{"compound": "triclinic C₁₃H₁₄BrNO₃S", "space_group": "P1̄, #2", "method": "r2SCAN+rVV10", "electron effective mass [m_e]": 3.80}
{"compound": "triclinic C₂₀H₁₀N₄O₂", "space_group": "P1̄, #2", "method": "r2SCAN+rVV10", "electron effective mass [m_e]": 4.90}
{"compound": "triclinic C₁₀H₈ClNO", "space_group": "P1̄, #2", "method": "r2SCAN+rVV10", "electron effective mass [m_e]": 7.40}
{"compound": "monoclinic Rb₃Dy₂YS₆", "space_group": "C2/m, #12", "method": "r2SCAN+rVV10", "electron effective mass [m_e]": 0.54}
{"compound": "ZrP2Se6", "space_group": "R3", "method": "r2SCAN+rVV10", "electron effective mass [m_e]": 1.80}
{"compound": "monoclinic Ge₂Nb₂O₇", "space_group": "P2₁, #4", "method": "r²SCAN", "electron effective mass [m_e]": 2.20}
{"compound": "rhombohedral Cd₄ZnTe₅", "space_group": "R3m, #160", "method": "r2SCAN+rVV10", "electron effective mass [m_e]": 0.11}
{"compound": "CsNbS3", "space_group": "P21/m", "method": "r2SCAN+rVV10", "electron effective mass [m_e]": 0.65}